DFT results

Rb2LaHgF8 (space group P-1) by r²SCAN => magnitude of C_Q(La) 88.0 MHz, highest zero-field quadrupole resonance frequency of the La nuclei 18.3 MHz
B2Sc2Zn (space group Cmmm, No. 65) by r²SCAN => magnitude of C_Q(Zn) 4.11 MHz, highest zero-field quadrupole resonance frequency of the Zn nuclei 1.23 MHz, V_zz at the B nucleus 0.81 ×10²¹ V/m², asymmetry parameter η of the B EFG tensor 0.86, magnitude of C_Q(B) 0.795 MHz, highest zero-field quadrupole resonance frequency of the B nuclei 0.443 MHz
Nb4RhTi4 (space group I4/mmm, No. 139) by r²SCAN => magnitude of C_Q(Nb) 17.1 MHz, highest zero-field quadrupole resonance frequency of the Nb nuclei 2.84 MHz, V_zz at the Rh nucleus 7.87 ×10²¹ V/m², asymmetry parameter η of the Rh EFG tensor 0.00
LiPb2InO6 (space group R3) by r²SCAN => magnitude of C_Q(In) 89.3 MHz, highest zero-field quadrupole resonance frequency of the In nuclei 14.9 MHz
PTiV2 (space group Cmcm, No. 63) by r²SCAN => magnitude of C_Q(V) 3.41 MHz, highest zero-field quadrupole resonance frequency of the V nuclei 0.684 MHz, V_zz at the P nucleus 1.12 ×10²¹ V/m², asymmetry parameter η of the P EFG tensor 0.42
Ti2TaPt5 (space group Ibam) by r²SCAN => magnitude of C_Q(Ta) 1019 MHz, highest zero-field quadrupole resonance frequency of the Ta nuclei 213 MHz
C3H8ClNO4 (space group P2_1/c, No. 14) by r2SCAN+rVV10 => magnitude of C_Q(Cl) 1.96 MHz, highest zero-field quadrupole resonance frequency of the Cl nuclei 1.11 MHz
Ba2CoZn4 (space group I4/mmm, No. 139) by r²SCAN => magnitude of C_Q(Co) 65.1 MHz, highest zero-field quadrupole resonance frequency of the Co nuclei 13.9 MHz
La2NiIrGa (space group P4/nmm) by r²SCAN => magnitude of C_Q(Ga) 15.1 MHz, highest zero-field quadrupole resonance frequency of the Ga nuclei 7.55 MHz
C20H20Cl2MnN4O2 (space group P-1, No. 2) by r2SCAN+rVV10 => magnitude of C_Q(O) 8.74 MHz, highest zero-field quadrupole resonance frequency of the O nuclei 2.44 MHz, V_zz at the Cl nucleus 5.20 ×10²¹ V/m², asymmetry parameter η of the Cl EFG tensor 0.41, magnitude of C_Q(Cl) 10.3 MHz, highest zero-field quadrupole resonance frequency of the Cl nuclei 5.28 MHz
Bi2Pd5Sr (space group Immm, No. 71) by r²SCAN => magnitude of C_Q(Bi) 396 MHz, highest zero-field quadrupole resonance frequency of the Bi nuclei 61.5 MHz
CHfNNb (space group R3m, No. 160) by r²SCAN => magnitude of C_Q(N) 0.191 MHz, highest zero-field quadrupole resonance frequency of the N nuclei 0.143 MHz